Simulation summary

Calculations on Sc4Hf3NbN8 [R-3m] with r2SCAN yield a Sc 3d partial density of states at the Fermi level per eV per Sc atom of 0.26, a Hf 5d partial density of states at the Fermi level per eV per Hf atom of 0.30, a Nb 4d partial density of states at the Fermi level per eV per Nb atom of 1.24 and a N 2p partial density of states at the Fermi level per eV per N atom of 0.097.
Calculations on LaRhIrSi2 (lanthanum rhodium iridium silicide) [No. 119] with r2SCAN yield a La 5d partial density of states at the Fermi level per eV per La atom of 0.60, a La 4f partial density of states at the Fermi level per eV per La atom of 0.080, a Rh 4d partial density of states at the Fermi level per eV per Rh atom of 0.27, an Ir 5d partial density of states at the Fermi level per eV per Ir atom of 0.27 and a Si 3p partial density of states at the Fermi level per eV per Si atom of 0.20.
With r2SCAN, we obtain for Sc8Sn2Te (scandium tin telluride) [No. 12] a Sc 3d partial density of states at the Fermi level per eV per Sc atom of 0.75, a Sn 5s partial density of states at the Fermi level per eV per Sn atom of 0.010, a Sn 5p partial density of states at the Fermi level per eV per Sn atom of 0.13, a Te 5s partial density of states at the Fermi level per eV per Te atom of 0.005 and a Te 5p partial density of states at the Fermi level per eV per Te atom of 0.074.
With r2SCAN, we obtain for intermetallic BaPdSn2 [No. 63] a Ba 5d partial density of states at the Fermi level per eV per Ba atom of 0.48, a Pd 4d partial density of states at the Fermi level per eV per Pd atom of 0.29, a Sn 5s partial density of states at the Fermi level per eV per Sn atom of 0.061 and a Sn 5p partial density of states at the Fermi level per eV per Sn atom of 0.52.
Calculations on Ca2Pd2In [Cmmm] with r2SCAN yield a Ca 3d partial density of states at the Fermi level per eV per Ca atom of 0.28, a Pd 4d partial density of states at the Fermi level per eV per Pd atom of 0.16, an In 5s partial density of states at the Fermi level per eV per In atom of 0.065 and an In 5p partial density of states at the Fermi level per eV per In atom of 0.71.
With r2SCAN, we obtain for GeNb3O6 [P63/mcm] a Ge 4s partial density of states at the Fermi level per eV per Ge atom of 0.003, a Ge 4p partial density of states at the Fermi level per eV per Ge atom of 0.031, a Nb 4d partial density of states at the Fermi level per eV per Nb atom of 0.67 and an O 2p partial density of states at the Fermi level per eV per O atom of 0.075.
With r2SCAN, we obtain for intermetallic Ti3Ta2Nb2 [No. 12] a Ti 3d partial density of states at the Fermi level per eV per Ti atom of 1.57, a Ta 5d partial density of states at the Fermi level per eV per Ta atom of 1.15 and a Nb 4d partial density of states at the Fermi level per eV per Nb atom of 1.10.
Calculations on V2CSe2 [No. 164] with r²SCAN+rVV10 yield a V 3d partial density of states at the Fermi level per eV per V atom of 0.39, a C 2p partial density of states at the Fermi level per eV per C atom of 0.040 and a Se 4p partial density of states at the Fermi level per eV per Se atom of 0.10.
With r2SCAN, we obtain for intermetallic LaRhGa4 [No. 51] a La 5d partial density of states at the Fermi level per eV per La atom of 0.38, a La 4f partial density of states at the Fermi level per eV per La atom of 0.085, a Rh 4d partial density of states at the Fermi level per eV per Rh atom of 0.23, a Ga 4s partial density of states at the Fermi level per eV per Ga atom of 0.075 and a Ga 4p partial density of states at the Fermi level per eV per Ga atom of 0.13.
With r2SCAN, we obtain for LaNiOs [Imma] a La 5d partial density of states at the Fermi level per eV per La atom of 0.37, a La 4f partial density of states at the Fermi level per eV per La atom of 0.061, a Ni 3d partial density of states at the Fermi level per eV per Ni atom of 0.67 and an Os 5d partial density of states at the Fermi level per eV per Os atom of 0.64.
Calculations on Sc3CrAl3Si2 (scandium chromium aluminum silicide) [No. 189] with r2SCAN yield a Sc 3d partial density of states at the Fermi level per eV per Sc atom of 0.41, a Cr 3d partial density of states at the Fermi level per eV per Cr atom of 0.66, an Al 3p partial density of states at the Fermi level per eV per Al atom of 0.13 and a Si 3p partial density of states at the Fermi level per eV per Si atom of 0.084.
Calculations on V12FeSi3 (vanadium iron silicide) [No. 47] with r2SCAN yield a V 3d partial density of states at the Fermi level per eV per V atom of 1.01, a Fe 3d partial density of states at the Fermi level per eV per Fe atom of 0.50 and a Si 3p partial density of states at the Fermi level per eV per Si atom of 0.14.
Calculations on intermetallic BaLaMg2Sn2 [No. 164] with r2SCAN yield a Ba 5d partial density of states at the Fermi level per eV per Ba atom of 0.66, a La 5d partial density of states at the Fermi level per eV per La atom of 1.44, a La 4f partial density of states at the Fermi level per eV per La atom of 0.089, a Sn 5s partial density of states at the Fermi level per eV per Sn atom of 0.013 and a Sn 5p partial density of states at the Fermi level per eV per Sn atom of 0.20.
With r²SCAN+U, we obtain for NdNiO2 (neodymium nickel oxide) [No. 123] a Nd 5d partial density of states at the Fermi level per eV per Nd atom of 0.14, a Ni 3d partial density of states at the Fermi level per eV per Ni atom of 0.33 and an O 2p partial density of states at the Fermi level per eV per O atom of 0.011.
Calculations on Hf5MnSb2 [I4/mcm] with r2SCAN yield a Hf 5d partial density of states at the Fermi level per eV per Hf atom of 0.89, a Mn 3d partial density of states at the Fermi level per eV per Mn atom of 0.70, a Sb 5s partial density of states at the Fermi level per eV per Sb atom of 0.016 and a Sb 5p partial density of states at the Fermi level per eV per Sb atom of 0.097.
With r2SCAN, we obtain for ScMn2Pd8 [C2/m] a Sc 3d partial density of states at the Fermi level per eV per Sc atom of 0.26, a Mn 3d partial density of states at the Fermi level per eV per Mn atom of 0.15 and a Pd 4d partial density of states at the Fermi level per eV per Pd atom of 0.19.
Calculations on intermetallic Ag2Ga5 [No. 166] with r2SCAN yield an Ag 4d partial density of states at the Fermi level per eV per Ag atom of 0.065, a Ga 4s partial density of states at the Fermi level per eV per Ga atom of 0.13 and a Ga 4p partial density of states at the Fermi level per eV per Ga atom of 0.27.
With r2SCAN, we obtain for intermetallic Ti4IrZn [No. 12] a Ti 3d partial density of states at the Fermi level per eV per Ti atom of 0.74, an Ir 5d partial density of states at the Fermi level per eV per Ir atom of 0.27 and a Zn 3d partial density of states at the Fermi level per eV per Zn atom of 0.022.
Calculations on MgRu2O6 (magnesium ruthenium oxide) [No. 150] with r2SCAN yield a Ru 4d partial density of states at the Fermi level per eV per Ru atom of 0.14 and an O 2p partial density of states at the Fermi level per eV per O atom of 0.064.
With r²SCAN+rVV10, we obtain for intermetallic Sr5Au2Bi5 [No. 12] a Sr 4d partial density of states at the Fermi level per eV per Sr atom of 0.24, an Au 5d partial density of states at the Fermi level per eV per Au atom of 0.057, a Bi 6s partial density of states at the Fermi level per eV per Bi atom of 0.016 and a Bi 6p partial density of states at the Fermi level per eV per Bi atom of 0.52.
With r2SCAN, we obtain for Nb2Pd8Ge (niobium palladium germanide) [No. 71] a Nb 4d partial density of states at the Fermi level per eV per Nb atom of 1.11, a Pd 4d partial density of states at the Fermi level per eV per Pd atom of 0.16, a Ge 4s partial density of states at the Fermi level per eV per Ge atom of 0.021 and a Ge 4p partial density of states at the Fermi level per eV per Ge atom of 0.11.
With r2SCAN, we obtain for Cr3GaN (chromium gallium nitride) [No. 11] a Cr 3d partial density of states at the Fermi level per eV per Cr atom of 0.28, a Ga 4s partial density of states at the Fermi level per eV per Ga atom of 0.011, a Ga 4p partial density of states at the Fermi level per eV per Ga atom of 0.10 and a N 2p partial density of states at the Fermi level per eV per N atom of 0.078.
With r2SCAN, we obtain for Sc4Mo2In3C3 (scandium molybdenum indium carbide) [No. 15] a Sc 3d partial density of states at the Fermi level per eV per Sc atom of 0.37, a Mo 4d partial density of states at the Fermi level per eV per Mo atom of 0.65, an In 5s partial density of states at the Fermi level per eV per In atom of 0.054, an In 5p partial density of states at the Fermi level per eV per In atom of 0.21 and a C 2p partial density of states at the Fermi level per eV per C atom of 0.10.
With r2SCAN, we obtain for Y2CoIr3Ge4 (yttrium cobalt iridium germanide) [No. 115] an Y 4d partial density of states at the Fermi level per eV per Y atom of 0.67, a Co 3d partial density of states at the Fermi level per eV per Co atom of 0.81, an Ir 5d partial density of states at the Fermi level per eV per Ir atom of 0.49, a Ge 4s partial density of states at the Fermi level per eV per Ge atom of 0.033 and a Ge 4p partial density of states at the Fermi level per eV per Ge atom of 0.34.
With r2SCAN, we obtain for intermetallic Zr3RhIr2Ga3 [No. 189] a Zr 4d partial density of states at the Fermi level per eV per Zr atom of 0.50, a Rh 4d partial density of states at the Fermi level per eV per Rh atom of 0.55, an Ir 5d partial density of states at the Fermi level per eV per Ir atom of 0.36, a Ga 4s partial density of states at the Fermi level per eV per Ga atom of 0.019 and a Ga 4p partial density of states at the Fermi level per eV per Ga atom of 0.38.
Calculations on Ca2BiAs2 (calcium bismuth arsenide) [No. 127] with r²SCAN+rVV10 yield a Ca 3d partial density of states at the Fermi level per eV per Ca atom of 0.13, a Bi 6s partial density of states at the Fermi level per eV per Bi atom of 0.078, a Bi 6p partial density of states at the Fermi level per eV per Bi atom of 0.19, an As 4s partial density of states at the Fermi level per eV per As atom of 0.004 and an As 4p partial density of states at the Fermi level per eV per As atom of 0.44.
Calculations on intermetallic Mg16AuZn12 [No. 8] with r2SCAN yield an Au 5d partial density of states at the Fermi level per eV per Au atom of 0.040 and a Zn 3d partial density of states at the Fermi level per eV per Zn atom of 0.006.
With r²SCAN+rVV10, we obtain for NbNi2Te2Se [No. 11] a Ni 3d partial density of states at the Fermi level per eV per Ni atom of 0.59, a Nb 4d partial density of states at the Fermi level per eV per Nb atom of 0.41, a Te 5s partial density of states at the Fermi level per eV per Te atom of 0.009, a Te 5p partial density of states at the Fermi level per eV per Te atom of 0.31 and a Se 4p partial density of states at the Fermi level per eV per Se atom of 0.23.
With r2SCAN, we obtain for ZrCo6As4 (zirconium cobalt arsenide) [No. 187] a Zr 4d partial density of states at the Fermi level per eV per Zr atom of 0.35, a Co 3d partial density of states at the Fermi level per eV per Co atom of 0.41, an As 4s partial density of states at the Fermi level per eV per As atom of 0.026 and an As 4p partial density of states at the Fermi level per eV per As atom of 0.14.
Calculations on intermetallic TiNiAl2 [No. 123] with r2SCAN yield a Ti 3d partial density of states at the Fermi level per eV per Ti atom of 0.84, a Ni 3d partial density of states at the Fermi level per eV per Ni atom of 0.46 and an Al 3p partial density of states at the Fermi level per eV per Al atom of 0.17.
Calculations on Sr2Al2Br (strontium aluminum bromide) [No. 166] with r²SCAN+rVV10 yield a Sr 4d partial density of states at the Fermi level per eV per Sr atom of 0.50, an Al 3p partial density of states at the Fermi level per eV per Al atom of 0.25 and a Br 4p partial density of states at the Fermi level per eV per Br atom of 0.023.
With r2SCAN, we obtain for intermetallic VNi2Al3 [No. 123] a V 3d partial density of states at the Fermi level per eV per V atom of 0.58, a Ni 3d partial density of states at the Fermi level per eV per Ni atom of 0.36 and an Al 3p partial density of states at the Fermi level per eV per Al atom of 0.17.